Calculated properties

LuPdSn (space group F-43m), neutral Sn vacancy | DFT (r2SCAN) | change in total cell magnetization due to one vacancy: 0.00 Bohr magnetons
Sr3Pd2Zn4 (space group C2/m) | DFT (r2SCAN) | ΔEf: -0.45 eV per atom